DFT results

Task: estimate the HSE result for HgInAlSiAs₄ (I-4).
Answer: cell volume per atom 24.7 Å^3/atom

Q: What does r2SCAN+rVV10 give for the trigonal SrMg₂As₂(10-11)/cubic BaO(100) interface, fit 2?
A: The work of separation per unit area is 0.666 J/m^2, the shortest nearest-neighbor distance across the interface is 1.97 Å and the interface dipole barrier is 1.84 eV.

Q: What does r²SCAN give for zinc lead telluride (Zn₃PbTe₄) (P-43m) (remark: doubtful: the gap is so narrow that the bands may be inverted)?
A: The reciprocal of the direction-averaged inverse hole effective mass is 0.517 m₀.

Q: What does GGA-PBEsol give for vanadium molybdenum germanide (V₃Mo₂Ge₃) (P6₃/mcm)?
A: The cell volume per atom is 14.5 Å^3/atom.

Q: What does r2SCAN+U+rVV10 give for nickel iron chloride (NiFe₂Cl₈) (C2/m)?
A: The formation energy relative to the convex hull is 70 meV/atom and the density ρ is 2.77 g/cc.

Q: What does a dielectric-dependent hybrid + spin-orbit coupling give for the Pb₀.₅Ba₀.₅SnO₃/SrHfO₃ heterojunction, coherently strained to (001)-oriented KTaO₃ (remark: this method failed a lab check: barrier for electrons)?
A: The Ec(SrHfO₃) - Ec(Ba₀.₅Pb₀.₅SnO₃) is 2.526 eV.

Task: estimate the r2SCAN+rVV10 with dielectric-dependent hybrid r2SCAN band edges result for the tetragonal CdSnP₂(110)/tetragonal CdSnAs₂(110) heterojunction (remark: not checked against measurements).
Answer: Ev(CdSnP₂) - Ev(CdSnAs₂) -0.42 eV and Ec(CdSnP₂) - Ec(CdSnAs₂) 0.69 eV

Task: estimate the r2SCAN+rVV10 result for NH₄CH₂NS₂ (Pca2₁).
Answer: electron occupation of the 2p subshell per carbon atom 2.0, occupied C 2p band centre relative to the VBM -5.26 eV, electron occupation of the 1s subshell per hydrogen atom 0.5, occupied H 1s band centre relative to the VBM -8.40 eV, electron occupation of the 2p subshell per nitrogen atom 4.0 and occupied N 2p band centre relative to the VBM -7.56 eV

Task: estimate the r2SCAN + spin-orbit coupling result for holes in K2PdBr4 (P4/mmm) (remark: The undoped crystal's own electrons and holes change the coefficient by 10 μV/K or more up to 10¹⁸ per cm³ at 900 K, and the second set's often at heavier doping and lower temperature too. Those values hang on the gap, and on giving electrons and holes the same relaxation time. r2SCAN usually makes a gap too narrow. HSE06 gives these bands a gap of 2.42 eV).
Answer: peak relaxation-time-normalized power factor at 300 K 8.8 ×10¹⁰ W/(m K² s), peak relaxation-time-normalized power factor at 600 K 15 ×10¹⁰ W/(m K² s) and peak relaxation-time-normalized power factor at 900 K 15 ×10¹⁰ W/(m K² s)

Task: estimate the r2SCAN + spin-orbit coupling result for electrons in the conduction band of ZrGeTeSe₃ (Cmc2₁) (remark: The undoped crystal's own electrons and holes change the coefficient by 10 μV/K or more up to 10¹⁸ per cm³ at 600 K and up to 10¹⁹ at 900 K, and the second set's often at heavier doping and lower temperature too. Those values hang on the gap, and on giving electrons and holes the same relaxation time. r2SCAN usually makes a gap too narrow. HSE06 gives these bands a gap of 0.86 eV).
Answer: thermopower at 600 K for a doping level of 1e+18 cm⁻³ -508 μV K⁻¹, thermopower at 600 K for a doping level of 1e+19 cm⁻³ -399 μV K⁻¹, thermopower at 600 K for a doping level of 1e+20 cm⁻³ -213 μV K⁻¹ and thermopower at 600 K for a doping level of 1e+21 cm⁻³ -64 μV K⁻¹

Task: estimate the r²SCAN result for the Ag-Au-Bi compound AgAuBi (P4/nmm).
Answer: stiffness coefficient c11 100 GPa, stiffness coefficient c12 77.0 GPa, stiffness coefficient c13 80.3 GPa, stiffness coefficient c33 115 GPa, stiffness coefficient c44 17.8 GPa and stiffness coefficient c66 33.5 GPa

Q: What does r²SCAN give for silver scandium tin selenide (Ag₃Sc₃SnSe₈) (R-3m)?
A: The minimum Sc–Se interatomic distance is 2.71 Å, the minimum Sn–Se interatomic distance is 2.72 Å and the minimum Ag–Se interatomic distance is 2.86 Å.

Q: What does r²SCAN give for interfacial Sb occupying As or P lattice sites in the In₀.₅Al₀.₅As/InP(001) heterostructure (1.43×10¹⁴ per cm²)?
A: The energy for P-site substitution in the InP interior with respect to the main interfacial site is 0.02 eV, the substitutional impurity energy on the phosphorus site in the sixth atomic plane of InP, referenced to the principal interface site is 0.02 eV, the energy of the P-site substitutional defect in the fourth atomic layer on the InP side, relative to the primary interface site is 0.02 eV, the ΔE (substituting for P in InP atomic layer 2, relative to the main interface site) is 0.00 eV, the energy on the As site in the first atomic layer of In₀.₅Al₀.₅As relative to the main interface site is 0.04 eV and the energy for As-site substitution in the In₀.₅Al₀.₅As interior with respect to the main interfacial site is 0.06 eV.

Task: estimate the r2SCAN+rVV10 result for a-Si₀.₉₃O₀.₀₇ (density 2.376 g/cm³) (remark: a learned potential made the glass).
Answer: specific heat capacity in the harmonic approximation at 100 K 0.298 J g⁻¹ K⁻¹, specific heat capacity in the harmonic approximation at 150 K 0.461 J g⁻¹ K⁻¹, specific heat capacity in the harmonic approximation at 200 K 0.582 J g⁻¹ K⁻¹, specific heat capacity in the harmonic approximation at 250 K 0.666 J g⁻¹ K⁻¹, specific heat capacity in the harmonic approximation at 300 K 0.724 J g⁻¹ K⁻¹ and specific heat capacity in the harmonic approximation at 400 K 0.795 J g⁻¹ K⁻¹

Q: What does MACE-MPA-0 (machine-learned potential) give for CuSbS (Pmn21)?
A: The cell volume per atom is 19.7 Å^3/atom.

Task: estimate the r²SCAN result for the Sr-Cu-Al compound Sr₂Cu₃Al₆ (P-62m).
Answer: plasma frequency 3.84 eV, rms band velocity at the Fermi level 5.69 ×10⁵ m/s, ρ0 × λ 20.5 ×10⁻¹⁶ Ω m², lowest plasma frequency ωp 3.03 eV, largest principal plasma frequency 5.08 eV and ρ0λ along the best axis 11.6 ×10⁻¹⁶ Ω m²

Q: What does r²SCAN give for lutetium protactinium oxide (LuPa₂O₆) (Immm)?
A: The optical absorption per unit volume of a small spherical particle in water between 400 and 700 nm is 0.74 μm²/μm³ and the optical absorption per unit volume of a small spherical particle in water between 700 and 1350 nm is 6.9 μm²/μm³.

Task: estimate the HSE06 with r2SCAN's spin-orbit shift result for CdI₂/In2Se3-oct bilayer.
Answer: calculated band gap of In₂Se₃-oct 1.50 eV and calculated band gap of CdI₂ 3.12 eV

Task: estimate the r2SCAN+rVV10 result for Ba6Nb5S17 (P1).
Answer: rate of change of the band gap with pressure -27.4 meV/GPa, calculated bandgap volume deformation potential αV 1.23 eV, calculated slope of the minimum direct gap vs. ln(V/V0) 1.40 eV and K 44.7 GPa

Q: What does r2SCAN+rVV10 give for the bcc Li(110)/cubic CrN(100) interface?
A: The shortest nearest-neighbor distance across the interface is 1.93 Å and the interface dipole barrier is -0.68 eV.

Task: estimate the phonons alone in r2SCAN, at 300 K result for lanthanum indium germanide (La₂InGe₂) (P4/mbm).
Answer: electron mean free path λ at 300 K (r2SCAN, with any SOC correction) 4.0 nm and ρph(300 K) 62.51 μΩ·cm

Task: estimate the r²SCAN result for Fr3MoH8 (I-42m).
Answer: conduction-band effective mass parallel to the ab plane 1.4 m₀ and me*[001] 1.2 m₀

Task: estimate the r²SCAN result for the Pu-Pb compound PuPb₂ (I4₁/amd).
Answer: calculated fundamental gap including spin–orbit effects 0.00 eV

Q: What does HSE give for BaCa2SnBr8 (P2/m)?
A: The calculated electronic band gap is 3.94 eV.

Task: estimate the r2SCAN+rVV10 result for the In-Sn-Bi compound InSnBi (I4mm).
Answer: N(EF) with SOC 0.53 per eV per atom

Task: estimate the r²SCAN result for BSb₃N (P321).
Answer: magnetization M 0.00 μ_B/atom

Q: What does HSE give for ZnGaAlSO₃ (P1)?
A: The mean bond length at the O site for 3-fold coordination is 1.878 Å.

Task: estimate the r2SCAN+rVV10 result for potassium lithium silver selenide (K₂LiAgSe₂) (Ibam).
Answer: me*[001] 0.25 m₀, me*[010] 0.26 m₀ and electron effective mass along the a axis 0.26 m₀

Task: estimate the HSE result for a Mn dopant on a Ti site (Mn(Ti)) in sillenite Bi₁₂TiO₂₀.
Answer: charge-state transition level (2+/+) referenced to the VBM 0.37 eV, charge-state transition level (2+/+) under the CBM 3.16 eV, charge-state transition level (+/2−) referenced to the VBM 1.94 eV and charge-state transition level (+/2−) under the CBM 1.59 eV

Task: estimate the r2SCAN+rVV10 result for lanthanum tin tantalum oxide (LaSnTaO₆) (P2₁/c).
Answer: calculated minimum vertical gap between the valence and conduction bands 4.42 eV

Q: What does r2SCAN+D4 give for Na₃TeO₃F₃ (R3)?
A: The lowest zone-center optical phonon frequency (negative if imaginary) is 134.3 cm⁻¹, the average electronic part of the relative permittivity is 2.368, the mean long-wavelength refractive index is 1.539 and the signed birefringence (nε − nω) is -0.019.

Task: estimate the r2SCAN with HSE06 band edges result for W on Sb's site in Ba2NdSbO6 (R-3) (remark: further charges may be stable).
Answer: luminescence band width at 300 K for capture of a hole by the defect with charge 0 0.67 eV